tetragonal tin monophosphide; r²SCAN; density: 5.54 g/cm³; energy above competing phases: 41 meV/atom; states at Fermi level: 0.24 per eV per atom; vs experiment: density = 5.68 g/cm³ (GeP type, tetragonal, high-pressure phase quenched to ambient, powder X-ray diffraction)
magnesium mercury sulfide MgHg2S3 (Cm, No. 8), Cm order; WC (remark: doubtful: it includes the strain energy of another functional's geometry); formation energy: -0.61 eV/atom
Al3GaS4Se2 (Cm); HSE; theoretical smallest direct gap: 3.680 eV
CH3I (Pnma, No. 62); r2SCAN+rVV10; energy above hull: 83 meV/atom; cohesive energy: 3.34 eV/atom; density: 3.14 g/cm³; formation energy with spin-orbit coupling: -0.106 eV/atom
lanthanum silver silicide La2AgSi3 (P-6m2, No. 187); r²SCAN; net magnetic moment: 0.00 μB/atom
thallium indium ruthenium hydride TlInRuH6 (P312, No. 149); MACE-MPA-0 (machine-learned potential); lowest optical phonon at the zone centre (negative if imaginary): 42.67 cm⁻¹
Ag2PbSiO4 (I-4, No. 82), at 16 GPa; GGA-PBEsol; volume: 12.5 Å³/atom
GdZnIn intermetallic (P63/mmc, No. 194); r²SCAN; nearest neighbours (Zn–In): 2.70 Å; nearest neighbours (Gd–Zn): 3.25 Å
yttrium gallium germanide YGaGe (P3m1, No. 156); r²SCAN; shear modulus: 47.4 GPa; Young's modulus: 118 GPa; Poisson ratio: 0.24; density: 6.09 g/cm³; hydrostatic bulk modulus: 71.9 GPa; universal anisotropy index: 1.0
Hf2Zr2Pt3Au intermetallic (P1, No. 1); HSE; density of states within about 0.4 eV of the Fermi level: 0.638 states/eV per atom
chalcopyrite AGSe (I-42d, No. 122), Co_Ga, in the growth that favours it most; r2SCAN+rVV10 with HSE06 band edges; formation energy with Fermi level in mid gap: 0.41 eV
Zr4O5N2 (I4cm, No. 108); HSE; electronic permittivity: 5.53; refractive index: 2.35; birefringence: 0.001; reflectance below the gap: 0.163; electronic polarisability: 18.9 Å³ per formula unit
C9H11CuNO3 (P-1, No. 2); HSE; sizes of the largest moments within atomic spheres (Cu): 0.72 μB
titanium tungsten nitride Ti3WN2 (Imma, No. 74); vdW-DF3-opt2; density of states within about 0.4 eV of the Fermi level: 0.633 states/eV per atom
radium magnesium molybdenum oxide Ra2MgMoO6 (Fm-3m, No. 225); r²SCAN; formation energy: -2.79 eV/atom
Ba2Au3Zn4In (P-4m2); r²SCAN; elastic constant (C11): 84.7 GPa; elastic constant (C12): 35.2 GPa; elastic constant (C13): 57.3 GPa; elastic constant (C33): 77.1 GPa; elastic constant (C44): 21.9 GPa; elastic constant (C66): 7.7 GPa
Rb3CeF6 (Fm-3m); r2SCAN+U; nearest neighbours (Ce–F): 2.28 Å; nearest neighbours (Rb–F): 2.63 Å
rubidium ruthenium fluoride Rb6RuF12 (R-3, No. 148); r²SCAN; field gradient Vzz (Rb): -6.64 ×10²¹ V/m²; field gradient's asymmetry (Rb): 0.57; quadrupole coupling size (Rb): 21.4 MHz; highest NQR line (Rb): 11.3 MHz; field gradient Vzz (Ru): 0.51 ×10²¹ V/m²; field gradient's asymmetry (Ru): 0.00
strontium iridium silicide SrIrSi (Cmce, No. 64); r²SCAN; formation energy: -0.87 eV/atom
W(110) coating on YF3(111); r2SCAN+rVV10 with HSE06 band edges; electron barrier: 3.70 eV
ZrNb2Ga4 intermetallic (I4/mmm, No. 139); r²SCAN; states at the Fermi level: 0.21 per eV per atom
IrPS (P213, No. 198); r²SCAN; rms displacement along one axis at 298 K (Ir): 0.045 Å; rms displacement along one axis at 298 K (P): 0.052 Å; rms displacement along one axis at 298 K (S): 0.054 Å
calcium lead tin telluride Ca2PbSnTe4 (I4/mmm, No. 139); r2SCAN+rVV10; nearest neighbours (Sn–Te): 3.16 Å; nearest neighbours (Ca–Te): 3.19 Å; nearest neighbours (Pb–Te): 3.19 Å
lithium iron fluoride LiFeF6 (R-3, No. 148); PET-OMat-S (machine-learned potential); volume: 15.1 Å³/atom